Simulation summary

According to r²SCAN+rVV10, CrTe3 (P21/c) has a ratio of bulk to shear moduli (K/G) of 1.81, a longitudinal speed of sound of 2.80 km/s, a sound velocity v_T (shear mode) of 1.58 km/s, a mean sound velocity v_m of 1.76 km/s, a θ_D of 170 K and a minimal lattice thermal conductivity (k_min) of 0.35 W m⁻¹ K⁻¹.